crystal & functional & remark & result \\
\hline
largely disordered HfPt on amorphous HfSiO4 with 2 O/nm² between them & r2SCAN & a learned potential made the glass; this method failed its lab check & eWF 4.026 eV \\
largely disordered Re$_{3}$Ca/a-HfSiO$_{4}$ stack & r2SCAN & a learned potential made the glass; this method failed its lab check & eWF 3.733 eV \\
crystalline Hf3Ta on amorphous ZrO2 with 2 O/nm² between them & r2SCAN & a learned potential made the glass; this method failed its lab check & eWF 3.583 eV \\
largely disordered Ba$_{3}$Al/a-HfO$_{2}$ stack, with 4.5 O/nm² at the interface & r2SCAN & a learned potential made the glass; this method failed its lab check & eWF 3.393 eV \\
Co/a-SiO$_{2}$ stack & r2SCAN & a learned potential made the glass & eWF 4.229 eV; vacuum work function of the electrode cleaved from the insulator 4.458 eV; W$_{sep}$ (unrelaxed) 0.942 J/m^2 \\
largely disordered PtZr/a-HfSiO$_{4}$ stack & r2SCAN & a learned potential made the glass; this method failed its lab check & eWF 3.988 eV \\
largely disordered NiZr/a-HfSiO$_{4}$ stack & r2SCAN & a learned potential made the glass; this method failed its lab check & eWF 3.994 eV \\
Pt$_{3}$Hf/a-ZrO$_{2}$ stack & r2SCAN & a learned potential made the glass; this method failed a lab check: effective work function on HfO₂ & eWF 4.638 eV \\
crystalline Ru$_{3}$Re/a-HfO$_{2}$ stack, with 7 O/nm² at the interface & r2SCAN & a learned potential made the glass; this method failed its lab check & eWF 5.320 eV \\
crystalline Zr3VN4 on amorphous Al2O3 with 7 O/nm² between them & r2SCAN & a learned potential made the glass; this method failed its lab check & eWF 4.688 eV \\
largely disordered BaHf/a-Al$_{2}$O$_{3}$ stack & r2SCAN & a learned potential made the glass; this method failed its lab check & eWF 3.088 eV \\
largely disordered Ba$_{3}$Ta/a-ZrO$_{2}$ stack, with 4.5 O/nm² at the interface & r2SCAN & a learned potential made the glass; this method failed its lab check & eWF 3.609 eV \\
PtSc/a-ZrO$_{2}$ stack & r2SCAN & a learned potential made the glass; this method failed a lab check: effective work function on HfO₂ & eWF 3.675 eV \\
crystalline ScZrC2 on amorphous ZrO2 with 7 O/nm² between them & r2SCAN & a learned potential made the glass; this method failed its lab check & eWF 4.649 eV \\